LiPdH (P4/mmm); DFT (r2SCAN); cell volume V: 30.27 Å³; number of formula units Z: 1
tetragonal Y2ZrGa2 (No. 127); DFT (r2SCAN); cell volume V: 236.3 Å³; number of formula units Z: 2
H4B2O4 (P21/c); DFT (r2SCAN); cell volume V: 358.4 Å³; number of atoms in the cell: 40
LaYNi4In2 (P-6m2); hybrid DFT (HSE06); cell volume V (Z = 1): 150.3 Å³
NaCl-type YbS; vdW-DF3-opt2; cell volume V (Z = 4): 167.8 Å³
PtZn8 (I4/mmm); hybrid DFT (HSE06); cell volume V (Z = 2): 261.7 Å³
cubic VMnFe2 (No. 225); DFT-PBE; cell volume V (16 atoms): 186.9 Å³
antiperovskite Co3ZnN; DFT-PBE; cell volume V (Z = 1): 52.44 Å³